[r²SCAN with HSE06 band edges] HfO2 (Pca21), Na on Hf's site (remark: further charges may be stable): number of unpaired electrons in the -1 charge state = 0.00, number of unpaired electrons in the -2 charge state = 1, number of unpaired electrons in the -3 charge state = 0.00
[r²SCAN with HSE06 band edges] Hf2N2S (P-3m1, #164), Fe_Hf center (remark: further charges may be stable): number of unpaired electrons in the 0 charge state = 4, number of unpaired electrons in the -1 charge state = 5, number of unpaired electrons in the -2 charge state = 4
[r²SCAN with HSE06 band edges] In2AlN3 (Cmc2_1, #36), C_N center, Wyckoff position 8b at (0.15, 0.18, 0.6): number of unpaired electrons in the +1 charge state = 2, number of unpaired electrons in the 0 charge state = 1, number of unpaired electrons in the -1 charge state = 0.00
[r²SCAN with HSE06 band edges] stillwellite-type BaBPO5, K_Ba center (remark: further charges may be stable): number of unpaired electrons in the 0 charge state = 1, number of unpaired electrons in the -1 charge state = 0.00
[r²SCAN with HSE06 band edges] Sr2CaMoO6 (P2_1/c, #14), La_Ca center (remark: further charges may be stable): number of unpaired electrons in the +2 charge state = 1, number of unpaired electrons in the +1 charge state = 0.00, number of unpaired electrons in the 0 charge state = 1
[r²SCAN with HSE06 band edges] MgS (R3m, #160), Mg_i center (remark: further charges may be stable): number of unpaired electrons in the +2 charge state = 0.00, number of unpaired electrons in the +1 charge state = 1, number of unpaired electrons in the 0 charge state = 0.00
[r²SCAN with HSE06 band edges] BaGe2P2 (P4_2mc, #105), C_P center: number of unpaired electrons in the 0 charge state = 1, number of unpaired electrons in the -1 charge state = 0.00
[r²SCAN with HSE06 band edges] Rb4ThMo4O16 (C2/c, #15), Th_Rb center, 8f (0.11, 0.25, 0.21) (remark: further charges may be stable): number of unpaired electrons in the +3 charge state = 0.00, number of unpaired electrons in the +2 charge state = 1, number of unpaired electrons in the +1 charge state = 2, number of unpaired electrons in the 0 charge state = 3
[r²SCAN with HSE06 band edges] Cu10Te4S13 (Cm, #8), Nb_Te center, position 2a, x/a = 0.7, y/b = 0, z/c = 0.47 (remark: further charges may be stable): number of unpaired electrons in the +1 charge state = 0.00, number of unpaired electrons in the 0 charge state = 1
[r²SCAN+rVV10 with HSE06 band edges] Tl3Cu3Ta2S8 (C2, #5), Eu_Cu center, Wyck. 4c, x/a = 0.13, y/b = 0.25, z/c = 0.68: number of unpaired electrons in the +1 charge state = 7, number of unpaired electrons in the 0 charge state = 8
[r²SCAN with HSE06 band edges] tetragonal YSF, N_S center: number of unpaired electrons in the +2 charge state = 1, number of unpaired electrons in the +1 charge state = 0.00, number of unpaired electrons in the -1 charge state = 0.00
[r²SCAN with HSE06 band edges] FeAs2 (Pnnm, #58), O_As center: number of unpaired electrons in the +1 charge state = 2
[r²SCAN+rVV10 with HSE06 band edges] zinc-blende InAs (F-43m), interstitial Fe (remark: further charges may be stable): number of unpaired electrons in the +2 charge state = 4, number of unpaired electrons in the +1 charge state = 3
[r²SCAN with HSE06 band edges] CdSiAsP (I2_12_12_1, #24), V_P center (remark: further charges may be stable): number of unpaired electrons in the +3 charge state = 0.00, number of unpaired electrons in the +1 charge state = 0.00, number of unpaired electrons in the 0 charge state = 1, number of unpaired electrons in the -1 charge state = 0.00, number of unpaired electrons in the -2 charge state = 1
[r²SCAN with HSE06 band edges] Ba2VN3 (Cmce, #64), Si_N center, 8f (0, 0.1, 0.37): number of unpaired electrons in the +3 charge state = 0.00, number of unpaired electrons in the +2 charge state = 1, number of unpaired electrons in the +1 charge state = 2, number of unpaired electrons in the 0 charge state = 1, number of unpaired electrons in the -1 charge state = 0.00
[r²SCAN with HSE06 band edges] Ba3(VO)2(PO4)4 (P-1), La on Ba's site, site 2i at 0.42 0.79 0.41 (remark: further charges may be stable): number of unpaired electrons in the +1 charge state = 0.00, number of unpaired electrons in the 0 charge state = 1
[r²SCAN with HSE06 band edges] InAl7N8 (Cm), N vacancy, site 4b at 0.03 0.27 0.19 (remark: further charges may be stable): number of unpaired electrons in the +3 charge state = 0.00, number of unpaired electrons in the +2 charge state = 1, number of unpaired electrons in the +1 charge state = 0.00, number of unpaired electrons in the 0 charge state = 1, number of unpaired electrons in the -1 charge state = 0.00
[r²SCAN+rVV10 with HSE06 band edges] chalcostibite CuSbS2, Sb_S center, Wyck. 4c, x/a = 0.12, y/b = 0.25, z/c = 0.32 (remark: further charges may be stable): number of unpaired electrons in the 0 charge state = 1, number of unpaired electrons in the -1 charge state = 0.00
[r²SCAN with HSE06 band edges] Lu3Ga5O12 (Ia-3d), O vacancy (remark: further charges may be stable): number of unpaired electrons in the +2 charge state = 0.00, number of unpaired electrons in the +1 charge state = 1, number of unpaired electrons in the 0 charge state = 0.00
[r²SCAN with HSE06 band edges] MgSiP2 (Pna21), Si on P's site, site 4a at 0.1 0.15 0.4: number of unpaired electrons in the +1 charge state = 0.00, number of unpaired electrons in the 0 charge state = 1, number of unpaired electrons in the -1 charge state = 0.00
[r²SCAN with HSE06 band edges] Dy2O3 (Ia-3), interstitial Mo (remark: further charges may be stable): number of unpaired electrons in the +6 charge state = 0.00, number of unpaired electrons in the +5 charge state = 1, number of unpaired electrons in the +4 charge state = 2, number of unpaired electrons in the +3 charge state = 3, number of unpaired electrons in the +2 charge state = 2, number of unpaired electrons in the +1 charge state = 1
[r²SCAN with HSE06 band edges] LiCuO (I4/mmm), Cl on O's site: number of unpaired electrons in the +1 charge state = 0.00, number of unpaired electrons in the 0 charge state = 1, number of unpaired electrons in the -1 charge state = 0.00
[r²SCAN with HSE06 band edges] WO3 (P2_1/c, #14), As_W center: number of unpaired electrons in the +2 charge state = 1, number of unpaired electrons in the +1 charge state = 0.00, number of unpaired electrons in the -1 charge state = 0.00
[r²SCAN+rVV10 with HSE06 band edges] AcCl3 (P6_3/m, #176), Cu_i center (remark: further charges may be stable): number of unpaired electrons in the +2 charge state = 1, number of unpaired electrons in the +1 charge state = 0.00, number of unpaired electrons in the -1 charge state = 0.00
[r²SCAN+rVV10 with HSE06 band edges] GaSe (P-6m2, #187), Cl_Se center, on the 2g position, fractional coordinates 0, 0, 0.35: number of unpaired electrons in the +1 charge state = 0.00, number of unpaired electrons in the 0 charge state = 1, number of unpaired electrons in the -1 charge state = 0.00
[r²SCAN+rVV10 with HSE06 band edges] SrS3 (Aea2, #41), As_S center, position 4a, x/a = 0, y/b = 0, z/c = 0.46 (remark: further charges may be stable): number of unpaired electrons in the 0 charge state = 1, number of unpaired electrons in the -1 charge state = 0.00
[r²SCAN with HSE06 band edges] PbZrO3 (Pbam), Fe on Zr's site (remark: further charges may be stable): number of unpaired electrons in the +1 charge state = 3, number of unpaired electrons in the 0 charge state = 4, number of unpaired electrons in the -1 charge state = 5, number of unpaired electrons in the -2 charge state = 4
[r²SCAN+rVV10 with HSE06 band edges] PtS2 (R-3m), interstitial H: number of unpaired electrons in the +1 charge state = 0.00, number of unpaired electrons in the 0 charge state = 1, number of unpaired electrons in the -1 charge state = 0.00
[r²SCAN with HSE06 band edges] anatase TiO2 (I41/amd), N on O's site (remark: further charges may be stable): number of unpaired electrons in the +3 charge state = 2, number of unpaired electrons in the -1 charge state = 0.00
[r²SCAN with HSE06 band edges] Li3Zn2SbO6 (C2/m, #12), H_i center: number of unpaired electrons in the +1 charge state = 0.00, number of unpaired electrons in the 0 charge state = 1, number of unpaired electrons in the -1 charge state = 0.00
[r²SCAN with HSE06 band edges] BaIn2O4 (P2_1/m, #11), N_O center, site multiplicity 2, Wyckoff letter e, coordinates 0.15 0.25 0.07 (remark: further charges may be stable): number of unpaired electrons in the +3 charge state = 2, number of unpaired electrons in the 0 charge state = 1, number of unpaired electrons in the -1 charge state = 0.00
[r²SCAN+rVV10 with HSE06 band edges] monoclinic GeP, C_P center, site multiplicity 4, Wyckoff letter i, coordinates 0.34, 0, 0.32: number of unpaired electrons in the 0 charge state = 1, number of unpaired electrons in the -1 charge state = 0.00